Q: What does r2SCAN give for In5 Sc4 Sr1 [P4/mmm, No. 123]?
A: The ρλ figure of merit along the worst transport axis is 75.3 ×10⁻¹⁶ Ω m².